Calculated properties

Calculations on a (100)-oriented surface of ErIrGa (Pnma) (top layer Er, then Ga) with DFT-r2SCAN yield a WF of 2.86 eV.
Calculations on KPaGeO5 (C2/c) with DFT-r2SCAN yield an E(VB) − E(VB−1) of 0.24 eV.